Simulation summary

r2SCAN+D3 predicts that A15 V$_3$Sn has a conventional cell volume (Z = 2) of 123.9 Å³ and a volume per atom of 15.49 Å³. r2SCAN meta-GGA predicts that TaRh6Sn (P4/mmm) has a conventional cell volume (Z = 1) of 118.2 Å³. HSE06 hybrid DFT gives GdCuO$_2$ (R$\bar{3}$m) a conventional cell volume (hexagonal axes) of 193.3 Å³, a number of atoms in the cell of 12 and a volume per atom of 16.11 Å³. r2SCAN meta-GGA predicts that Fe$_2$PdMn$_6$ (C2/m) (remark: not the ground state; doubtful) has a conventional cell volume (18 atoms) of 248.7 Å³. DFT-LDA predicts that PbZn$_4$S$_2$Se$_3$ (R3m) has a conventional cell volume (hexagonal axes) of 687.7 Å³, a number of formula units Z of 3 and a volume per atom of 22.92 Å³. DFT (PBEsol) predicts that AlGa$_3$Sb$_4$ (P$\bar{4}$3m) has a conventional cell volume (8 atoms) of 230.1 Å³. r2SCAN+rVV10 gives NbCo$_2$ (I4/mmm) a conventional cell volume of 79.68 Å³ and a number of formula units Z of 2. DFT-LDA predicts that Al$_3$NPSb (Cm) has a conventional cell volume (12 atoms) of 216.8 Å³ and a volume per atom of 18.06 Å³.